Simulation summary

1. monoclinic Ca(SH)Cl [C2/m]: r2SCAN+rVV10 in-plane electron effective mass 0.87 m0, electron DOS mass mde 1.9 m0, effective density of states at the conduction band edge at 300 K 6.7e+19 per cm³, ΔE to next CB 0.27 eV, hole mass 2.4 m0, in-plane hole mass 1.6 m0
2. tetragonal W4Cr3 [I4/mmm]: DFT-r2SCAN Fermi-level DOS including spin-orbit effects 0.30 per eV per atom, cohesive energy including spin-orbit coupling 5.66 eV atom⁻¹
3. hexagonal Zr6FeZn2 [P-62m]: DFT-r2SCAN bare intraband plasma frequency ħω_p 3.02 eV, lowest principal unscreened plasma frequency 2.31 eV, lowest plasmon frequency 16.23 eV, solar-weighted absorptance of an optically thick sample 39 %, visible light transmittance of a 10 nm film 22 %, width of the hyperbolic frequency range 0.00 eV
4. orthorhombic Bi2Se2S [Immm], negative charge carriers (e⁻): r2SCAN with spin–orbit coupling (remark: The undoped crystal's own electrons and holes change the coefficient by 10 μV/K or more up to 10¹⁸ per cm³ at 300 K, up to 10¹⁹ at 600 K and up to 10²⁰ at 900 K, and the second set's often at heavier doping and lower temperature too. Those values hang on the gap, and on giving electrons and holes the same relaxation time. r2SCAN usually makes a gap too narrow. HSE06 gives these bands a gap of 0.10 eV) Seebeck coefficient (1e+18 cm⁻³ doping, 300 K) -91 μV K⁻¹, Seebeck coefficient (1e+19 cm⁻³ doping, 300 K) -119 μV K⁻¹, Seebeck coefficient (1e+20 cm⁻³ doping, 300 K) -72 μV K⁻¹
5. rhombohedral RbLaIn2Cl6 [R3]: r2SCAN+rVV10 distance to the convex hull 94 meV atom⁻¹, cohesive energy of the solid 3.76 eV atom⁻¹, D_calc 3.38 g/cm³
6. Li3MoO3F3 [R3], at 4.5 GPa: DFT-r2SCAN static dielectric constant ε0 8.6
7. tetragonal tetrapalladium sulfide [P-421c], +2% uniaxial strain along [110]: DFT-PBEsol lowest Γ-point phonon frequency excluding acoustic modes (imaginary reported as negative) 57.76 cm-1
8. orthorhombic KSr3Br7 [Cmcm]: r2SCAN+rVV10 electron effective mass along [100] 0.40 m0, electron effective mass me* along the b direction 0.40 m0, c-axis electron effective mass 0.43 m0
9. AgMg2InSe4 [Cm], interstitial H, in the growth that favours it most: r2SCAN+rVV10 with HSE06 band edges (remark: further charges may be stable) formation energy for EF in the middle of the band gap 1.26 eV
10. rhombohedral Ga4SSe3Te2 [R3m]: vdW-DF (remark: doubtful: it includes the strain energy of another functional's geometry) formation energy per atom -0.29 eV atom⁻¹
11. dhcp copper: DFT-r2SCAN Im ε_inter at ħω = 3 eV 6.7, Im ε_inter at ħω = 5 eV 5.9
12. monoclinic hafnium oxide [P21/c], pair made of La replacing Hf and S replacing O (LaHf–SO): DFT-HSE06 (remark: the host may rearrange around La_Hf–S_O(+7); La_Hf–S_O(+7) may not be converged; La_Hf–S_O(+5) may not be converged; the host may rearrange around La_Hf–S_O(+5); a level of La_Hf–S_O may be missing) ε(7+/5+) − Ev 0.23 eV, Ec − ε(7+/5+) 5.46 eV
13. rhombohedral Cu4Ti7S16 [R3m]: DFT-r2SCAN worst-axis ρ0λ 467 ×10⁻¹⁶ Ω m²
14. Tl2PbCu(NO2)6 [Fmmm]: DFT-r2SCAN 300 K effective density of valence-band states NV 5.3e+19 per cm³, E(VB) − E(VB−1) in the spin channel of the valence-band maximum 1.21 eV, absolute energy difference between the majority- and minority-spin VBMs 0.20 eV
15. orthorhombic Mg2Au5Ga [Pbam]: DFT-r2SCAN absorptive part ε2 of the interband dielectric function averaged from 800 to 2500 nm 42
16. triclinic Ag(AsF6)2 [P-1]: DFT-HSE06 high-frequency dielectric constant 2.27, optical refractive index 1.51, Δn 0.116, sub-bandgap reflectance 0.041, αe 13.5 Å³ per formula unit
17. Mn2Zn6Al [Fmmm]: DFT-r2SCAN average net Bader charge per Mn atom 0.21 e, average net Bader charge per Zn atom -0.21 e, average net Bader charge per Al atom 0.81 e
18. Na3AgF7 [Cm]: DFT-r2SCAN highest spin moment in any atom-centred sphere 0.40 Bohr magnetons
19. cubic Y4CuS3 [Pm-3m]: DFT-HSE06 formation energy per atom -1.65 eV atom⁻¹
20. NiSnTeO6 [P-31c]: r2SCAN+U ω_max 763 cm-1, average phonon wavenumber 399 cm-1, equivalent Debye temperature for the first phonon frequency moment 765 K, maximum phonon gap width Δω_max 24 cm-1, ZPE 74.2 meV atom⁻¹, isochoric specific heat capacity (298 K) 0.407 J g⁻¹ K⁻¹
21. hexagonal Ba3V2O3S4 [P63]: DFT-HSE06 net magnetization 0.17 μB per atom
22. triclinic SrAg3GaSe4 [P1]: DFT-r2SCAN net magnetization 0.00 μB per atom
23. monoclinic Ba8GeMo7O32 [P2]: r2SCAN+U bulk modulus K 63 GPa
24. C7H4BrNS [P21], at 1.5 GPa: G0W0+BSE binding energy E_bind of the lowest momentum-direct exciton 0.678 eV, first bright exciton energy EX 3.459 eV, n_BSE(589 nm) 2.012